Compound	Space group	System	Method	Remark	Result	experiment
SrRhP	#194	-	hybrid DFT (HSE06)	-	calculated VBM–CBM gap 0.00 eV	-
Fr2Sn3Te5	C2/m	-	r2SCAN+rVV10	-	average atomic basin volume of francium from Bader analysis 45.5 Å^3; average atomic basin volume of tin from Bader analysis 28.1 Å^3; average atomic basin volume of tellurium from Bader analysis 48.9 Å^3	-
Ta2Ti3C5(010)	#71	slab thickness = 8.7 Å	r2SCAN+D3(BJ)-ATM	-	E_vac − EF 3.85 eV	-
CaPaCl6	#12	-	r2SCAN+rVV10	-	formation energy from the elements -2.45 eV/atom	-
CaLaNiCu	#38	-	MS0	doubtful: it includes the strain energy of another functional's geometry	formation energy from the elements -0.14 eV/atom	-
Ti4MoN4	#87	-	DFT (r2SCAN)	-	V/N 10.4 Å³ per atom	-
NaLaCu2P2	P-3m1	-	DFT (r2SCAN)	-	DOS(EF) 0.11 per eV per atom	-
HfTiO4	I41md	+3.6% uniaxial strain along [001]	HSE06+BSE	-	binding energy Eb of the lowest-energy direct exciton 0.535 eV; lowest bright exciton energy 3.484 eV; RI at 589 nm (incl. excitons) 2.411	HfTiO4 (orthorhombic, Pbcn): refractive index = 2.08 (film, at 550 nm, as deposited, XPS Hf:Ti 0.48:0.52)
Zn4MnS5(010)	#8	Zn4MnS5-terminated, with Zn4MnS5 beneath	DFT (r2SCAN)	-	outward relaxation of surface S atoms relative to the slab center 0.13 Å; outward relaxation of surface Zn atoms relative to the slab center -0.44 Å; outward relaxation of surface Mn atoms relative to the slab center -0.37 Å	-
Ti2ZnAl3	Cmmm	-	DFT (r2SCAN)	-	Re εr at 633 nm wavelength -1.7; ε″(633 nm) 22	-
NbZrW2C4	Imma	Imma order with 62% unlike pairs	SCAN+rVV10	doubtful: it includes the strain energy of another functional's geometry	formation energy from the elements -0.25 eV/atom	-
film of Nb2Se3(10-1) on SrCu2O2(100)	-	-	r2SCAN+rVV10	-	shortest distance across the interface 2.30 Å; interface dipole 1.09 eV	-
BN	F-43m	Be on B's site next to S on N's site	hybrid DFT (HSE06)	shallow levels aren't counted	most favorable charge state for all EF from VBM to CBM 0 e	-
Ca6Sb2PS	#14	-	r2SCAN+rVV10	-	average Bader charge of Ca 1.39 e; average Bader charge of Sb -2.23 e; average Bader charge of P -2.20 e; average Bader charge of S -1.69 e	-
MoNiP8	#163	-	HSE06 + spin-orbit coupling	-	ni at room temperature 4.8e+19 per cm³; ni at 600 K 1.2e+20 per cm³; ni at 900 K 2.4e+20 per cm³	-
film of CaBr2(110) on rhombohedral Al2O3(11-23)	-	-	r2SCAN+rVV10	-	interface separation energy 1.13 J m-2; shortest distance across the interface 2.25 Å; interface dipole 1.49 eV	-
MnGa	#198	with the lattice vectors of MnSi	PBEsol+DMFT	-	max. long-lived d moment (PM state) 1.716 μB; largest equal-time local magnetic moment of any d shell 2.510 μB; quasiparticle mass renormalisation 3.908	-
AgNO3	R3c	F on O's site	r2SCAN with HSE06 band edges	-	(0/+1) donor level above the valence band 0.95 eV; (0/+1) donor level below the conduction band 2.63 eV; (-1/0) acceptor level above the valence band 1.54 eV; (-1/0) acceptor level below the conduction band 2.04 eV	-
Cu2ZnSiTe3S(11-1)	#8	Cu-terminated, with Te beneath, from the bulk band edges	hybrid DFT (HSE06)	-	surface ionization potential 5.57 eV	-
Ti4Ru3Cu	#47	-	DFT (r2SCAN)	-	C44 39.0 GPa; C55 85.7 GPa; C66 86.2 GPa	-
Ca2Ir4GeAs3	#115	-	DFT (r2SCAN)	-	formation energy from the elements -0.67 eV/atom	-
GaAlSe3(010)	#9	AlSe2-terminated, with Ga2Se2 beneath	r2SCAN+rVV10	-	outward relaxation of surface Al atoms relative to the slab center -0.45 Å	-
Ti3Nb2Co2	#12	-	DFT (r2SCAN)	-	Curie point Tc 67 K; magnetic transition temperature (MFA) 108 K; asymptotic Curie temperature 108 K; bandwidth of the spin-wave dispersion 178 meV	-
MnCu2Au6	#12	-	DFT (r2SCAN)	-	calculated VBM–CBM gap 0.00 eV	-